Computed values

[r2SCAN+rVV10] SnGeS2 (space group P6_3mc): unit cell volume = 188.9 Å³, number of formula units Z = 2, volume per atom = 23.61 Å³
[HSE06 hybrid DFT] TaRh (space group Pmma): unit cell volume = 186.4 Å³, number of atoms in the cell = 12
[MACE-MPA-0 (machine-learned potential)] Al4PAs3 (space group Amm2): unit cell volume = 362.5 Å³, number of formula units Z = 2
[r2SCAN+rVV10] Sr6RhAu (space group C2/m): unit cell volume = 685.1 Å³, number of formula units Z = 2